{"formula": "Tl2NpW3O12", "sg": "R-3m", "xc": "r²SCAN+U", "volume of the unit cell (hexagonal axes, 54 atoms) [Å³]": 890.5}